Calculated properties

Task: estimate the r2SCAN meta-GGA result for AcBiThO6 (space group Imm2).
Answer: volume of the unit cell (18 atoms) 265.5 Å³

Task: estimate the vdW-DF-cx result for rhombohedral Sb2Te3 (space group R-3m).
Answer: volume of the unit cell (hexagonal axes) 478.1 Å³, number of atoms in the cell 15 and volume per atom 31.87 Å³

Q: What does PBEsol+D3(BJ) give for CsK2RbI2Br2 (space group I-4m2)?
A: The volume of the unit cell is 667.4 Å³ and the number of formula units Z is 2.

Task: estimate the rev-vdW-DF2 result for Sc2BiO4Cl (space group P4/mmm).
Answer: volume of the unit cell (Z = 1) 142.1 Å³